Computed values

Q: What does r2SCAN give for YMgSn (I4/mmm)?
A: The N(E_F) is 0.33 per eV per atom.

Q: What does r2SCAN give for NaVSe2F2 (P21)?
A: The N(E_F) is 0.38 per eV per atom.

Q: What does r²SCAN+rVV10 give for Ca6Sb3O2 (I4/mmm)?
A: The N(E_F) is 0.43 per eV per atom.

Task: estimate the r2SCAN result for Zr3TiSb2P2 (P3m1).
Answer: N(E_F) 0.28 per eV per atom

Task: estimate the r2SCAN result for Ni4Pd2Pt (Cmmm).
Answer: N(E_F) 0.86 per eV per atom

Task: estimate the r2SCAN result for ordered Mg0.5Zn0.5Al (I-4m2).
Answer: N(E_F) 0.35 per eV per atom

Q: What does r2SCAN give for Ti3Cu2Au (P4mm)?
A: The N(E_F) is 0.73 per eV per atom.

Q: What does r2SCAN give for MgTi2Ta (P4/mmm)?
A: The N(E_F) is 1.06 per eV per atom.